Calculated properties

Compound, Symmetry, Case, Method, Result
cubic Co2 Mn1 V1, #225, -, PBEsol+DMFT, largest persistent d-electron local moment in the paramagnet 3.402 μ_B; largest instantaneous d-electron local moment 3.589 μ_B
orthorhombic C1 Sc1, #62, (210)-oriented surface, r2SCAN, surface energy 1.69 J m-2